compound, symmetry, system, functional, remark, result
Ba2La2Cu2Ti2O11, P4/mmm, -, DFT (r2SCAN), -, modulus of rigidity (G) 82.2 GPa; E 208 GPa; ν 0.26; crystal density 6.44 g/cc; bulk modulus B 142 GPa; A_U 0.27
C14H17N5OS2Zn, P-1, -, r2SCAN+rVV10, -, average QTAIM charge of Zn 1.32 e; average QTAIM charge of C 0.36 e; average QTAIM charge of O -1.12 e; average QTAIM charge of N -1.34 e; average QTAIM charge of H 0.06 e; average QTAIM charge of S 0.24 e
Cs3GeSe3, C2/m, -, r2SCAN+rVV10, -, principal EFG component V_zz at the Ge site -2.97 ×10²¹ V/m²; quadrupole asymmetry parameter for germanium 0.01; magnitude of e²qQ/h at the Ge site 14.1 MHz; position of the highest-frequency peak in the germanium NQR spectrum 2.35 MHz
AlIn2Sb3, I-4m2, electrons as charge carriers, r2SCAN with spin–orbit coupling, "The undoped crystal's own electrons and holes change the coefficient by 10 μV/K or more up to 10¹⁸ per cm³ at 900 K, and the second set's often at heavier doping and lower temperature too. Those values hang on the gap, and on giving electrons and holes the same relaxation time. r2SCAN usually makes a gap too narrow. HSE06 gives these bands a gap of 0.70 eV", peak τ-scaled power factor σS²/τ at room temperature under the constraint abs(S) ≥ 100 μV K⁻¹ 13 ×10¹⁰ W/(m K² s)
MoZnMg2O6, R3, -, DFT (r2SCAN), -, E_hull 47 meV atom⁻¹; cohesive energy per atom 5.13 eV/atom; crystal density 4.66 g/cc
YFe2GaC, Cmcm, "u: 4.9, j: 0.64, double counting: fixed, bands: pbesol, kelvin: 600", "PBEsol+DMFT at 600 K with U = 4.9 eV, J = 0.64 eV and a fixed double counting", -, magnetic-ion contribution to the states at the poorer edge of the DMFT gap (0 if there is no gap or a wide band sets it) 0.00 %
PaHTeBr, R3m, -, r2SCAN+rVV10, -, CIELAB lightness L* 63; redness (a*) -6; color parameter b* 0.00; chroma C* 6
YbCaGe2N4, I-4, -, DFT (r2SCAN), -, Yb 5d electron count per atom (filled states) 1.0; VBM-referenced center of mass of the occupied Yb 5d partial DOS -5.27 eV; Yb 4f electron count per atom (filled states) 13.9; VBM-referenced center of mass of the occupied Yb 4f partial DOS -0.07 eV; Ge 4s electron count per atom (filled states) 0.6; VBM-referenced center of mass of the occupied Ge 4s partial DOS -9.94 eV
Sc2Se3, C2/c, -, DFT (r2SCAN), -, "Pugh's ratio B/G 1.47; longitudinal speed of sound 4.83 km s⁻¹; shear-wave speed c_s 2.88 km s⁻¹; average acoustic velocity 3.19 km s⁻¹; Debye temp. 329 K; κ_L,min 0.70 W/m·K"
AlPt2Ti2Sb, I-42d, at 600 K, DFT (r2SCAN), -, lattice thermal conductivity (κ_l) along [100] 7.4 W/m·K; b-axis lattice thermal conductivity 7.4 W/m·K; lattice thermal conductivity along the c axis 7.0 W/m·K
MnW4Si2, P21, -, DFT (r2SCAN), -, average volume per atom 14 Å^3/atom
BiCa4AsO, I4mm, free holes, HSE06 with spin–orbit coupling, -, peak τ-scaled power factor σS²/τ at 600 K under the constraint abs(S) ≥ 100 μV K⁻¹ 9.6 ×10¹⁰ W/(m K² s); peak τ-scaled power factor σS²/τ at 900 K under the constraint abs(S) ≥ 100 μV K⁻¹ 20 ×10¹⁰ W/(m K² s)
rutile SnO2, -, Ni-for-Sn substitution (Ni_Sn), r2SCAN with HSE06 band edges, -, "PL FWHM (300 K, hole capture, initial charge -1) 0.52 eV"
Al2AuSc, Cmcm, -, DFT (r2SCAN), -, transport spin polarization (negative if minority spins dominate) 0.00 %; minimum plasma frequency over all directions 3.35 eV; maximum plasma frequency over all directions 3.88 eV; resistivity–MFP product 21.8 10⁻¹⁶ Ω m²; minimum ρλ over the transport axes 18.0 10⁻¹⁶ Ω m²; ρλ figure of merit along the least favorable axis 28.0 10⁻¹⁶ Ω m²
Cd2CaK3F9, P-3m1, -, DFT (r2SCAN), -, K 3p electron count per atom (filled states) 6.0; VBM-referenced center of mass of the occupied K 3p partial DOS -11.05 eV; Cd 4d electron count per atom (filled states) 9.9; VBM-referenced center of mass of the occupied Cd 4d partial DOS -4.79 eV; F 2p electron count per atom (filled states) 5.8; VBM-referenced center of mass of the occupied F 2p partial DOS -1.74 eV
CdHgTeSe, R3m, electrons as charge carriers, r2SCAN with spin–orbit coupling, "The undoped crystal's own electrons and holes change the coefficient by 10 μV/K or more up to 10¹⁸ per cm³ at 300 K, up to 10¹⁹ at 600 K and up to 10¹⁹ at 900 K, and the second set's often at heavier doping and lower temperature too. Those values hang on the overlap, and on giving electrons and holes the same relaxation time. r2SCAN can close a real gap. HSE06 gives these bands a gap of 0.10 eV", thermoelectric power at 600 K and a carrier density of 1e+18 cm⁻³ -43 uV/K; thermoelectric power at 600 K and a carrier density of 1e+19 cm⁻³ -86 uV/K; thermoelectric power at 600 K and a carrier density of 1e+20 cm⁻³ -42 uV/K
AlSiP, R3m, -, DFT (r2SCAN), -, max. EO coefficient r_ij 1.20 pm/V; (n³r)_max 33.8 pm/V; maximum electro-optic figure of merit n³r/ε (ε along the field) 3.09 pm/V
YLiNaCl5, C2/c, -, r2SCAN+rVV10, -, E_hull 41 meV atom⁻¹; cohesive energy per atom 4.09 eV/atom; crystal density 2.38 g/cc
Cu6NiGeS8, F-43m, -, DFT (r2SCAN), -, log-log slope of magnetic moment versus volume 6.31; bulk modulus B 87.4 GPa
PtIrBa3, R-3m, -, r2SCAN+rVV10, -, modulus of rigidity (G) 6.1 GPa; E 16.8 GPa; ν 0.37; crystal density 6.51 g/cc; bulk modulus B 17.6 GPa; A_U 8.9
Al9FeMg, P63/mmc, -, DFT (r2SCAN), -, average volume per atom 17 Å^3/atom
NiPd2, I4/mmm, "(001) surface, ending in Pd over Ni", DFT (r2SCAN), -, scalar surface stress ½ Tr f (positive if tensile) 2.3 N/m
GeSe, R-3m, -, HSE06 with spin–orbit coupling, -, 300 K intrinsic carrier concentration 3.1e+17 per cm³; 600 K intrinsic carrier concentration 6.4e+18 per cm³; 900 K intrinsic carrier concentration 2.2e+19 per cm³
OsAgCl5, C2/c, -, r2SCAN+rVV10, -, E_hull 68 meV atom⁻¹; cohesive energy per atom 3.23 eV/atom; crystal density 4.83 g/cc; formation energy with SOC -0.621 eV/atom
Zr2N2Te, P-3m1, -, DFT (r2SCAN), "metallic, and in good metals electrons carry most of the heat", "Pugh's ratio B/G 1.94; longitudinal speed of sound 5.94 km s⁻¹; shear-wave speed c_s 3.28 km s⁻¹; average acoustic velocity 3.66 km s⁻¹; Debye temp. 426 K; κ_L,min 1.1 W/m·K"
F-43m BeTe(100) on Cmc21 SrBi2Ta2O9(100), -, -, r2SCAN+rVV10, -, minimum interfacial distance 1.54 Å; interface dipole -0.22 eV
Y6Sb2As3Te, C2/m, -, r2SCAN+rVV10, -, DOS at E_F 0.18 per eV per atom
GaPd8, I4/mmm, -, DFT (r2SCAN), -, bulk resistivity times mean free path along the axis where the product is largest 7.90 ×10⁻¹⁶ Ω m²
InHf3N, Pm-3m, on the lattice of Ti3InN, DFT (r2SCAN), -, R at 589 nm 41.64 %; index of refraction at 589 nm 3.066; extinction coefficient at 589 nm 2.117; index of refraction at 193 nm 1.534; extinction coefficient at 193 nm 2.160
V3Th2KO12, C2/c, -, r2SCAN+U, -, bulk modulus 74 GPa
Be8Fe4Zr, I4/mmm, -, DFT (r2SCAN), -, maximum atomic magnetic moment μ_max 2.02 μB; magnetic polarization J 0.00 T; absolute spin polarisation at the Fermi level 0.00 %; magnetic energy difference ΔE = E_other − E_FM (lowest-energy other order) -45 meV per magnetic atom
NbLi7O6, P1, -, hybrid DFT (HSE06), -, theoretical minimum vertical gap between the valence and conduction bands 5.61 eV